Computed values

Formula	Symmetry	Theory	Result
orthorhombic Al2MgSc	Cmcm	r2SCAN	mean interband ε2 from 800 to 2500 nm 33
Zr5Pb3Si	P63/mcm	r2SCAN	interband ε2 (3 eV) 16; interband ε2 (5 eV) 13